Calculated properties

crystal	space group	functional	result
hexagonal WSnS₄	P6̄m2	SevenNet-l3i5+D3(BJ) (machine-learned potential)	volume of the conventional unit cell (Z = 1) 116.5 Å³; volume per atom 19.41 Å³
monoclinic LiYCl₄	C2/m	PET-OMat-S+D3(BJ) (machine-learned potential)	volume of the conventional unit cell (12 atoms) 294.9 Å³; volume per atom 24.58 Å³
monoclinic Cs₃KAg₂SbBi	Pm	PET-MAD-S 1.6 (machine-learned potential)	volume of the conventional unit cell (Z = 1) 328.4 Å³
orthorhombic Ca₂Cu₃Ga₅	Ibam	DFT-r2SCAN	volume of the conventional unit cell (Z = 4) 711.2 Å³; volume per atom 17.78 Å³
HgBe4SSe4	R3m	SOGGA	volume of the conventional unit cell (hexagonal axes) 545.2 Å³; number of atoms in the cell 30; volume per atom 18.17 Å³
tetragonal NaLiZn₂Sb₂	I4̄2d	DFT-r2SCAN	volume of the conventional unit cell (24 atoms) 522.5 Å³
tetragonal GdCo₄ZnSi₃	I4mm	DFT-r2SCAN	volume of the conventional unit cell (18 atoms) 232.6 Å³
orthorhombic GaAlAsSb	Pmm2	DFT-HSE06	volume of the conventional unit cell (8 atoms) 206.9 Å³
tetragonal LuIr₄B₄	P4₂/nmc	DFT-r2SCAN	volume of the conventional unit cell 212.4 Å³; number of atoms in the cell 18; volume per atom 11.80 Å³
rhombohedral GaAlO₃	R32	DFT-r2SCAN	volume of the conventional unit cell (hexagonal axes) 272.0 Å³; number of atoms in the cell 30
rhombohedral NaScF₄	R3̄m	SevenNet-0 (machine-learned potential)	volume of the conventional unit cell (hexagonal axes, 18 atoms) 228.6 Å³
Ti3P-type La₃Ge	-	DFT-r2SCAN	volume of the conventional unit cell (32 atoms) 1035 Å³
tetragonal Ba₂In₂O₅	I4/mmm	DFT-PBEsol	volume of the conventional unit cell 303.1 Å³; number of atoms in the cell 18
rhombohedral SnSb₂Te	R3m	r2SCAN+rVV10	volume of the conventional unit cell (hexagonal axes) 380.8 Å³; number of formula units Z 3; volume per atom 31.73 Å³
BaGa6	P4/mmm	DFT-r2SCAN	volume of the conventional unit cell (Z = 1) 155.6 Å³; volume per atom 22.23 Å³
beta-V₂O(PO₄)	I4₁/amd	DFT-r2SCAN	volume of the conventional unit cell 359.0 Å³; number of atoms in the cell 32
monoclinic K₂(H₆TeO₆)(SeO₄)	C2/c	DFT-r2SCAN	volume of the conventional unit cell (80 atoms) 983.2 Å³
orthorhombic BeHg₄Se₃S₂	Imm2	DFT-PBEsol	volume of the conventional unit cell 496.3 Å³; number of formula units Z 2; volume per atom 24.82 Å³
monoclinic Ba₃InGa₂O₈	C2/m	DFT-r2SCAN	volume of the conventional unit cell (28 atoms) 441.8 Å³
trigonal Cs₂CaYBr₆	P3̄m1	r2SCAN+rVV10	volume of the conventional unit cell (10 atoms) 353.9 Å³; volume per atom 35.39 Å³
orthorhombic InOF	Fddd	PET-OMat-S (machine-learned potential)	volume of the conventional unit cell (Z = 16) 633.0 Å³
CsIF6	R-3	DFT-r2SCAN	volume of the conventional unit cell (hexagonal axes) 453.6 Å³; number of formula units Z 3
Ba2PdBi5	I4mm	r2SCAN+rVV10	volume of the conventional unit cell (Z = 2) 545.6 Å³
tetragonal MgNbPd₆	P4/mmm	DFT-r2SCAN	volume of the conventional unit cell (Z = 1) 121.8 Å³
orthorhombic ScCuAl	Amm2	DFT-r2SCAN	volume of the conventional unit cell (Z = 8) 388.6 Å³
rhombohedral CaFe₂O₄	R3̄m	DFT-r2SCAN	volume of the conventional unit cell (hexagonal axes, 21 atoms) 259.1 Å³
Ga6BAs7	R3m	DFT-HSE06	volume of the conventional unit cell (hexagonal axes, Z = 3) 907.3 Å³; volume per atom 21.60 Å³
tetragonal MgGa₂SiAs₄	I4̄2m	r2SCANh	volume of the conventional unit cell (Z = 2) 367.4 Å³
orthorhombic Sr₂TaNbO₇	Amm2	DFT-r2SCAN	volume of the conventional unit cell (Z = 4) 618.4 Å³; volume per atom 14.05 Å³
hexagonal Ba₂Ag₂PSb	P6̄m2	DFT-PBEsol	volume of the conventional unit cell 166.8 Å³; number of atoms in the cell 6
CoGaAlO4	P4122	r2SCAN+U	volume of the conventional unit cell (Z = 4) 278.9 Å³
RuB	P-6m2	PET-OMat-S (machine-learned potential)	volume of the conventional unit cell (Z = 1) 20.29 Å³